{"compound": "hexagonal AgAl", "space_group": "P6_3/mmc, no. 194", "method": "PBEsol", "elastic constant C13 [GPa]": 69.79, "elastic constant C33 [GPa]": 201.1, "elastic constant C44 [GPa]": 33.52, "Poisson's ratio (Hill average)": 0.367, "longitudinal speed of sound in a polycrystal [km/s]": 4.596, "transverse speed of sound in a polycrystal [km/s]": 2.104}